Calculated properties

- Rh10SiGe5 (Pm): PET-OMAD-S (machine-learned potential) unit cell volume 219.0 Å³, number of formula units Z 1, volume per atom 13.68 Å³
- potassium hexafluorostannate (P-31m): r²SCAN conventional cell volume (Z = 1) 159.3 Å³, volume per atom 17.70 Å³
- In2SnN (P63/mmc): r²SCAN cell volume 161.1 Å³, number of atoms in the cell 8
- InZr3N5 (Cm): r²SCAN unit cell volume (Z = 2) 242.8 Å³
- CuMnOSe (Pmmn): HSE06+D3 volume of the unit cell (8 atoms) 117.1 Å³, volume per atom 14.64 Å³
- NbW3Se8 (P-6m2): GFN1-xTB (tight binding) unit cell volume (12 atoms) 222.9 Å³
- Sr2Cu4InSn3 (P-4m2): r²SCAN unit cell volume 220.0 Å³, number of formula units Z 1
- TaW2MoTcO15 (P-1): r²SCAN conventional cell volume (Z = 2) 560.4 Å³, volume per atom 14.01 Å³
- Cu3Au-type SnNi3: LDA cell volume (Z = 1) 47.97 Å³
- WRh5 (P-62m): MACE-MPA-0 (machine-learned potential) unit cell volume (6 atoms) 85.70 Å³
- GaZr3N2 (P63/mmc): r²SCAN volume of the conventional unit cell 176.5 Å³, number of formula units Z 2
- Mg16Cd7SnSe8S16 (P1): HSEsol volume of the unit cell (48 atoms) 1166 Å³
- Mg3MnO4 (I4/mmm): GGA-PBEsol (remark: not the ground state) cell volume (Z = 2) 155.8 Å³, volume per atom 9.735 Å³
- IrRh (P-3m1): MACE-MPA-0 (machine-learned potential) conventional cell volume (Z = 4) 114.1 Å³
- cesium hexafluoroiridate(IV) (P-3m1): HSE volume of the conventional unit cell 177.3 Å³, number of atoms in the cell 9, volume per atom 19.70 Å³
- BaCuSi2P3 (P21/m): GGA-PBEsol unit cell volume (14 atoms) 291.1 Å³, volume per atom 20.79 Å³
- MoN (P63/mmc): GGA-PBEsol volume of the unit cell (Z = 4) 78.47 Å³, volume per atom 9.809 Å³
- Zr2AgCd (P4/mmm): HSE unit cell volume 82.81 Å³, number of atoms in the cell 4
- Th6Ni5Bi5Sb3 (P1): r²SCAN cell volume 458.7 Å³, number of atoms in the cell 19
- InGa3N4 (P3m1): GGA-PBE cell volume 102.5 Å³, number of formula units Z 1
- Ca3Ni2O5 (Immm): GGA-PBEsol (remark: doubtful) conventional cell volume 231.4 Å³, number of formula units Z 2
- Ni3Pt (P63/mmc): LDA cell volume 90.64 Å³, number of formula units Z 2
- CsAlPo2 (C2/c): r²SCAN+rVV10 unit cell volume 673.0 Å³, number of atoms in the cell 16
- Zn3S2Se (Cmc21): MACE-MPA-0 (machine-learned potential) unit-cell volume (Z = 4) 514.0 Å³
- KNaRbIrH6 (F-43m): r²SCAN unit cell volume 581.6 Å³, number of atoms in the cell 40
- Mn2GaAl (Pmmm): PET-OMat-S (machine-learned potential) conventional cell volume 53.12 Å³, number of formula units Z 1, volume per atom 13.28 Å³
- Ga4NP2As (Pmm2): r²SCAN volume of the unit cell 146.0 Å³, number of formula units Z 1
- BaSrHf2O6 (R3m): revTPSS (remark: doubtful) unit-cell volume (hexagonal axes) 427.2 Å³, number of formula units Z 3
- cesium tin bromide (R-3c): r²SCAN unit-cell volume (hexagonal axes) 1179 Å³, number of atoms in the cell 30
- tin telluride (Pnma): rev-vdW-DF2 volume of the unit cell (Z = 4) 255.5 Å³
- C6H3I2NO3 (P-1): rVV10 cell volume V (30 atoms) 424.2 Å³, volume per atom 14.14 Å³
- Cu2HgSiSeS3 (Cm): r²SCAN volume of the conventional unit cell (Z = 2) 319.8 Å³